Calculated properties

r²SCAN run on Fe4Rh5Au [P4/mmm] finished: average Bader volume per Fe atom = 10.2 Å3, average Bader volume per Rh atom = 16.2 Å3, average Bader volume per Au atom = 17.9 Å3
r²SCAN run on 6H-Ir2ZnBa3O9 finished: average Bader volume per Ba atom = 21.7 Å3, average Bader volume per Zn atom = 8.4 Å3, average Bader volume per Ir atom = 10.9 Å3, average Bader volume per O atom = 12.1 Å3
r²SCAN run on orthorhombic Ga2Zn5Ca [No. 71] finished: average Bader volume per Ca atom = 14.6 Å3, average Bader volume per Zn atom = 17.0 Å3, average Bader volume per Ga atom = 19.8 Å3
r²SCAN run on rhombohedral Ga2Pt2Pd [No. 166] finished: average Bader volume per Pd atom = 15.3 Å3, average Bader volume per Pt atom = 18.8 Å3, average Bader volume per Ga atom = 10.8 Å3
r²SCAN run on La2ZnGa3Al4 [P-4m2] finished: average Bader volume per La atom = 23.4 Å3, average Bader volume per Zn atom = 21.6 Å3, average Bader volume per Ga atom = 27.6 Å3, average Bader volume per Al atom = 13.0 Å3
r²SCAN run on hexagonal ZnNaAsO4 [No. 173] finished: average Bader volume per Na atom = 9.0 Å3, average Bader volume per Zn atom = 11.0 Å3, average Bader volume per As atom = 7.7 Å3, average Bader volume per O atom = 16.9 Å3
r2SCAN+rVV10 run on triclinic C8H17NSSi [No. 2] finished: average Bader volume per N atom = 10.9 Å3, average Bader volume per H atom = 7.0 Å3, average Bader volume per Si atom = 4.5 Å3, average Bader volume per C atom = 12.0 Å3, average Bader volume per S atom = 30.8 Å3
r²SCAN run on tetragonal NiTi2B2 [No. 127] finished: average Bader volume per Ti atom = 8.8 Å3, average Bader volume per Ni atom = 13.0 Å3, average Bader volume per B atom = 10.5 Å3
r²SCAN run on AgAu8Ga6 [R-3] finished: average Bader volume per Ag atom = 17.8 Å3, average Bader volume per Au atom = 22.1 Å3, average Bader volume per Ga atom = 14.4 Å3
r²SCAN run on orthorhombic Zn3Y3Si [No. 44] finished: average Bader volume per Y atom = 18.0 Å3, average Bader volume per Zn atom = 25.1 Å3, average Bader volume per Si atom = 24.6 Å3
r²SCAN run on orthorhombic K3ZnNO3Cl4 [No. 62] finished: average Bader volume per K atom = 20.9 Å3, average Bader volume per Zn atom = 12.3 Å3, average Bader volume per N atom = 5.8 Å3, average Bader volume per Cl atom = 35.0 Å3, average Bader volume per O atom = 15.8 Å3
r²SCAN run on EuIn2 [P63/mmc] finished: average Bader volume per Eu atom = 22.4 Å3, average Bader volume per In atom = 31.0 Å3
r²SCAN run on tetragonal GaAgLa6 [No. 139] finished: average Bader volume per La atom = 33.5 Å3, average Bader volume per Ag atom = 31.4 Å3, average Bader volume per Ga atom = 32.2 Å3
r2SCAN+U run on monoclinic MgCuGe2O6 [No. 15] finished: average Bader volume per Cu atom = 9.4 Å3, average Bader volume per Mg atom = 4.6 Å3, average Bader volume per Ge atom = 7.7 Å3, average Bader volume per O atom = 13.4 Å3
r2SCAN+rVV10 run on triclinic C10H18BF3NO3PS [No. 2] finished: average Bader volume per S atom = 4.8 Å3, average Bader volume per F atom = 15.3 Å3
r²SCAN run on EuYbPd2Pb4 [Amm2] finished: average Bader volume per Eu atom = 21.6 Å3, average Bader volume per Yb atom = 19.2 Å3, average Bader volume per Pd atom = 22.8 Å3, average Bader volume per Pb atom = 29.0 Å3
r²SCAN run on GaV3O9 [C2/c] finished: average Bader volume per Ga atom = 6.9 Å3, average Bader volume per V atom = 7.7 Å3, average Bader volume per O atom = 17.2 Å3
r2SCAN+rVV10 run on monoclinic Ga2CdI2Br2 [No. 12] finished: average Bader volume per Cd atom = 18.1 Å3, average Bader volume per Ga atom = 23.7 Å3, average Bader volume per I atom = 44.4 Å3, average Bader volume per Br atom = 34.5 Å3
r²SCAN run on MgAg6Ga4 [P-6m2] finished: average Bader volume per Mg atom = 6.6 Å3, average Bader volume per Ag atom = 19.5 Å3, average Bader volume per Ga atom = 17.5 Å3
r²SCAN run on AgReO4 [I41/a] finished: average Bader volume per Ag atom = 17.7 Å3, average Bader volume per Re atom = 10.5 Å3, average Bader volume per O atom = 13.8 Å3
r2SCAN+U+rVV10 run on trigonal MgNiO2H2Cl2 [No. 156] finished: average Bader volume per Mg atom = 5.0 Å3, average Bader volume per Ni atom = 9.8 Å3, average Bader volume per O atom = 15.6 Å3, average Bader volume per H atom = 2.2 Å3, average Bader volume per Cl atom = 24.1 Å3
r2SCAN+U run on monoclinic BaCo3P4O14 [No. 14] finished: average Bader volume per Ba atom = 23.9 Å3, average Bader volume per Co atom = 9.6 Å3, average Bader volume per P atom = 2.8 Å3, average Bader volume per O atom = 14.4 Å3
r²SCAN run on cubic Gd2SrO4 [No. 227] finished: average Bader volume per Sr atom = 20.4 Å3, average Bader volume per Gd atom = 15.0 Å3, average Bader volume per O atom = 17.9 Å3
r²SCAN run on rhombohedral PuTh3Sr4N8 [No. 166] finished: average Bader volume per Sr atom = 17.9 Å3, average Bader volume per Th atom = 19.2 Å3, average Bader volume per Pu atom = 17.9 Å3, average Bader volume per N atom = 17.4 Å3
r²SCAN run on BaPd6Ga12 [R-3m] finished: average Bader volume per Ba atom = 26.2 Å3, average Bader volume per Pd atom = 19.3 Å3, average Bader volume per Ga atom = 15.9 Å3
r²SCAN run on orthorhombic NiB [No. 19] finished: average Bader volume per Ni atom = 8.9 Å3, average Bader volume per B atom = 6.8 Å3
r2SCAN+rVV10 run on monoclinic C6H10N4 [No. 14] finished: average Bader volume per C atom = 7.3 Å3, average Bader volume per H atom = 5.5 Å3, average Bader volume per N atom = 14.2 Å3
r²SCAN run on monoclinic Rh4Si3Sb [No. 6] finished: average Bader volume per Rh atom = 17.1 Å3, average Bader volume per Si atom = 11.7 Å3, average Bader volume per Sb atom = 17.4 Å3
r2SCAN+rVV10 run on orthorhombic MgLuCsSe3 [No. 63] finished: average Bader volume per Cs atom = 38.1 Å3, average Bader volume per Lu atom = 14.8 Å3, average Bader volume per Mg atom = 6.2 Å3, average Bader volume per Se atom = 40.3 Å3
r2SCAN+rVV10 run on cubic As5Se8 [No. 216] finished: average Bader volume per As atom = 18.2 Å3, average Bader volume per Se atom = 30.5 Å3
r²SCAN run on orthorhombic CuNi3 [No. 65] finished: average Bader volume per Ni atom = 10.8 Å3, average Bader volume per Cu atom = 10.5 Å3
r2SCAN+rVV10 run on cubic In4SbAs3 [No. 215] finished: average Bader volume per In atom = 24.5 Å3, average Bader volume per Sb atom = 39.5 Å3, average Bader volume per As atom = 33.5 Å3